When Os2BaSiP [I4mm, no. 107] is calculated with PBE, the cell volume is 203.3 Å³, the number of formula units Z is 2 and the volume per atom is 20.33 Å³.
We ran r2SCAN+SOC on the Ti-Nb-W-Al compound TiNb5W2Al4 [I4mm, no. 107] and found that its volume of the unit cell (Z = 2) is 399.2 Å³ and its volume per atom is 16.63 Å³.